Computed values

## Ta2W2Nb (space group I4mm)
LDA results
unit cell volume (Z = 2): 163.7 Å³

## AlIn2BN4 (space group Amm2)
PBEsol results
conventional cell volume (16 atoms): 182.6 Å³
volume per atom: 11.42 Å³

## Ag9Cu3Sn4 (space group Pm)
PBEsol results
conventional cell volume: 274.0 Å³
number of atoms in the cell: 16

## Cu6WTi2 (space group P6/mmm)
PET-MAD-S 1.6 (machine-learned potential) results
unit cell volume: 116.8 Å³
number of formula units Z: 1

## rocksalt CaS
r²SCAN+D3 results
volume of the conventional unit cell: 181.4 Å³
number of atoms in the cell: 8

## ordered Zr0.5Ti0.5H2 (space group C2/m)
PBE results
volume of the unit cell: 99.04 Å³
number of atoms in the cell: 12

## Cu2AgSb (space group F-43m)
r2SCAN results
unit-cell volume (Z = 4): 265.6 Å³
volume per atom: 16.60 Å³

## La2N (space group P63mc)
PBEsol results
conventional cell volume (6 atoms): 150.9 Å³